Simulation summary

Crystal  Space group  Functional  Result
Ni15Cu4Ga  P4/mmm, No. 123  r2SCAN  electrons per atom (filled shells, Ga 4p) 2.6; band centre from the Fermi level (filled shells, Ga 4p) -4.40 eV
Cu6AsSe2  C2/c, No. 15  r2SCAN  electrons per atom (filled shells, Se 4p) 4.8; band centre from the Fermi level (filled shells, Se 4p) -3.95 eV
Ba(SeH)I  C2/m  r2SCAN+rVV10  electrons per atom (filled shells, I 5p) 5.8; band centre from the valence band top (filled shells, I 5p) -1.54 eV
CuGaO2  I-42d, No. 122  r2SCAN  electrons per atom (filled shells, Cu 3d) 9.8; band centre from the Fermi level (filled shells, Cu 3d) -0.84 eV; electrons per atom (filled shells, Ga 4s) 0.5; band centre from the Fermi level (filled shells, Ga 4s) -8.40 eV; electrons per atom (filled shells, Ga 4p) 0.8; band centre from the Fermi level (filled shells, Ga 4p) -6.25 eV
C26H36Al2Cl6N2  P-1, No. 2  r2SCAN+rVV10  electrons per atom (filled shells, N 2p) 3.4; band centre from the valence band top (filled shells, N 2p) -5.87 eV; electrons per atom (filled shells, H 1s) 0.7; band centre from the valence band top (filled shells, H 1s) -4.90 eV; electrons per atom (filled shells, Al 3p) 0.8; band centre from the valence band top (filled shells, Al 3p) -3.32 eV
BaNiGe  Pnma, No. 62  r2SCAN  electrons per atom (filled shells, Ba 5p) 6.0; band centre from the Fermi level (filled shells, Ba 5p) -13.89 eV; electrons per atom (filled shells, Ni 3d) 8.9; band centre from the Fermi level (filled shells, Ni 3d) -1.84 eV; electrons per atom (filled shells, Ge 4s) 1.6; band centre from the Fermi level (filled shells, Ge 4s) -8.48 eV
BaAg4Al4  P4_2/nmc, No. 137  r2SCAN  electrons per atom (filled shells, Ba 5p) 6.0; band centre from the Fermi level (filled shells, Ba 5p) -13.59 eV; electrons per atom (filled shells, Ag 4d) 9.8; band centre from the Fermi level (filled shells, Ag 4d) -5.53 eV; electrons per atom (filled shells, Al 3p) 2.6; band centre from the Fermi level (filled shells, Al 3p) -2.98 eV
U2N2Se  P-3m1  r2SCAN  electrons per atom (filled shells, U 6d) 1.8; band centre from the Fermi level (filled shells, U 6d) -4.11 eV; electrons per atom (filled shells, U 5f) 2.8; band centre from the Fermi level (filled shells, U 5f) -1.26 eV; electrons per atom (filled shells, N 2p) 3.7; band centre from the Fermi level (filled shells, N 2p) -3.82 eV
PtSi3As2  P1, No. 1  r2SCAN  electrons per atom (filled shells, As 4p) 3.6; band centre from the valence band top (filled shells, As 4p) -3.91 eV
Y3TiPd12  P4/mmm, No. 123  r2SCAN  electrons per atom (filled shells, Y 4d) 2.0; band centre from the Fermi level (filled shells, Y 4d) -2.80 eV; electrons per atom (filled shells, Ti 3d) 2.6; band centre from the Fermi level (filled shells, Ti 3d) -2.50 eV; electrons per atom (filled shells, Pd 4d) 9.3; band centre from the Fermi level (filled shells, Pd 4d) -2.72 eV
Y8GaSe4S3  R-3m, No. 166  r2SCAN  electrons per atom (filled shells, Y 4d) 2.1; electrons per atom (filled shells, Ga 4s) 1.1; band centre from the Fermi level (filled shells, Ga 4s) -6.39 eV; electrons per atom (filled shells, Ga 4p) 2.6; band centre from the Fermi level (filled shells, Ga 4p) -1.43 eV; electrons per atom (filled shells, Se 4p) 4.7
Ti3BrCl7  P1, No. 1  r2SCAN+U+rVV10  electrons per atom (filled shells, Ti 3d) 2.5; band centre from the valence band top (filled shells, Ti 3d) -2.56 eV; electrons per atom (filled shells, Br 4p) 5.3; band centre from the valence band top (filled shells, Br 4p) -3.86 eV; electrons per atom (filled shells, Cl 3p) 5.4; band centre from the valence band top (filled shells, Cl 3p) -3.95 eV
PdPt12Sn3  P4/mmm, No. 123  r2SCAN  electrons per atom (filled shells, Pd 4d) 9.2; band centre from the Fermi level (filled shells, Pd 4d) -2.56 eV; electrons per atom (filled shells, Pt 5d) 9.0; band centre from the Fermi level (filled shells, Pt 5d) -3.36 eV; electrons per atom (filled shells, Sn 5s) 1.4; band centre from the Fermi level (filled shells, Sn 5s) -8.37 eV
BiGaCrO6  P4_2nm, No. 102  r2SCAN  electrons per atom (filled shells, Bi 6s) 1.0; band centre from the valence band top (filled shells, Bi 6s) -9.49 eV; electrons per atom (filled shells, Bi 6p) 1.1; band centre from the valence band top (filled shells, Bi 6p) -4.78 eV; electrons per atom (filled shells, Ga 4s) 0.5; band centre from the valence band top (filled shells, Ga 4s) -6.43 eV
C8H6ClNO  P2_1/c, No. 14  r2SCAN+rVV10  electrons per atom (filled shells, C 2p) 2.7; band centre from the valence band top (filled shells, C 2p) -5.40 eV; electrons per atom (filled shells, H 1s) 0.6; band centre from the valence band top (filled shells, H 1s) -6.54 eV; electrons per atom (filled shells, O 2p) 4.7; band centre from the valence band top (filled shells, O 2p) -3.98 eV
ZnInGaSe2S2  P1, No. 1  r2SCAN  electrons per atom (filled shells, Zn 3d) 10; band centre from the valence band top (filled shells, Zn 3d) -6.13 eV; electrons per atom (filled shells, In 5s) 1.0; band centre from the valence band top (filled shells, In 5s) -5.91 eV; electrons per atom (filled shells, In 5p) 1.5; electrons per atom (filled shells, Ga 4s) 1.0
C8H12Br4  P2_1/c, No. 14  r2SCAN+rVV10  electrons per atom (filled shells, C 2p) 3.1; electrons per atom (filled shells, H 1s) 0.7; band centre from the valence band top (filled shells, H 1s) -5.08 eV; electrons per atom (filled shells, Br 4p) 5.2; band centre from the valence band top (filled shells, Br 4p) -1.37 eV
Li3ZnGa  P2_1/m, No. 11  r2SCAN  electrons per atom (filled shells, Zn 3d) 10; band centre from the Fermi level (filled shells, Zn 3d) -7.32 eV; electrons per atom (filled shells, Ga 4s) 1.3; band centre from the Fermi level (filled shells, Ga 4s) -6.31 eV; electrons per atom (filled shells, Ga 4p) 3.1; band centre from the Fermi level (filled shells, Ga 4p) -2.31 eV
YCr6Ge6  Amm2  r2SCAN  electrons per atom (filled shells, Ge 4p) 2.9; band centre from the Fermi level (filled shells, Ge 4p) -3.50 eV
PtGaCrO6  P42nm  r2SCAN  electrons per atom (filled shells, Cr 3d) 3.9; band centre from the Fermi level (filled shells, Cr 3d) -3.40 eV; electrons per atom (filled shells, O 2p) 4.8; band centre from the Fermi level (filled shells, O 2p) -3.80 eV
Ba6Pd2I3Cl  C2/m, No. 12  r2SCAN+rVV10  electrons per atom (filled shells, Ba 5p) 6.0; band centre from the Fermi level (filled shells, Ba 5p) -14.68 eV; electrons per atom (filled shells, Pd 4d) 9.7; band centre from the Fermi level (filled shells, Pd 4d) -3.07 eV; electrons per atom (filled shells, I 5p) 5.7; band centre from the Fermi level (filled shells, I 5p) -5.15 eV
CaBi2NpO8  Cmmm, No. 65  r2SCAN  electrons per atom (filled shells, Bi 6s) 1.5; band centre from the Fermi level (filled shells, Bi 6s) -9.03 eV; electrons per atom (filled shells, Bi 6p) 1.1; band centre from the Fermi level (filled shells, Bi 6p) -4.90 eV; electrons per atom (filled shells, Np 6d) 1.6; band centre from the Fermi level (filled shells, Np 6d) -4.36 eV
C9H10O4  P1, No. 1  r2SCAN+rVV10  electrons per atom (filled shells, C 2p) 2.7; band centre from the valence band top (filled shells, C 2p) -5.22 eV; electrons per atom (filled shells, H 1s) 0.6; band centre from the valence band top (filled shells, H 1s) -6.02 eV; electrons per atom (filled shells, O 2p) 4.6; band centre from the valence band top (filled shells, O 2p) -4.48 eV
CsK3Na8  P3m1, No. 156  r2SCAN  electrons per atom (filled shells, Cs 5p) 6.0; band centre from the Fermi level (filled shells, Cs 5p) -10.75 eV; electrons per atom (filled shells, K 3p) 6.0; band centre from the Fermi level (filled shells, K 3p) -16.08 eV